DFT results

At the r2SCAN level, Mg4Ir3Zn (space group I4/mmm, no. 139) shows a hull distance of 70 meV/atom, a cohesion energy of 4.04 eV/atom, an electronic DOS g(EF) of 0.25 per eV per atom, an unrenormalised electronic heat capacity coefficient of 4.72 mJ/(mol K²), a ρ of 10.18 g/cm³ and a spin-orbit-corrected formation energy per atom of -0.311 eV/atom.
At the r2SCAN level, CaAu4Zn2Sn (space group R-3m, no. 166) shows a hull distance of 93 meV/atom, a cohesion energy of 3.10 eV/atom, an electronic DOS g(EF) of 0.39 per eV per atom, an unrenormalised electronic heat capacity coefficient of 7.28 mJ/(mol K²), a ρ of 11.01 g/cm³ and a spin-orbit-corrected formation energy per atom of -0.349 eV/atom.
According to r2SCAN+rVV10, Sr3TaP4 (space group Pnma) has a hull distance of 99 meV/atom, a cohesion energy of 4.65 eV/atom, an electronic DOS g(EF) of 0.09 per eV per atom, an unrenormalised electronic heat capacity coefficient of 1.68 mJ/(mol K²), a ρ of 4.58 g/cm³ and a spin-orbit-corrected formation energy per atom of -1.106 eV/atom.
According to r2SCAN, BaIn2 (space group Imma, no. 74) has a hull distance of 0.0 meV/atom, a cohesion energy of 2.93 eV/atom, an electronic DOS g(EF) of 0.19 per eV per atom, an unrenormalised electronic heat capacity coefficient of 1.32 mJ/(mol K²) and a ρ of 6.23 g/cm³.